Simulation summary

| Compound | Symmetry | Functional | Unit cell volume (Z = 2) [Å³] | Volume per atom [Å³] |
|---|---|---|---|---|
| InSbO₂ | P6₃/mmc | SevenNet-0 (machine-learned potential) | 132.6 | 16.57 |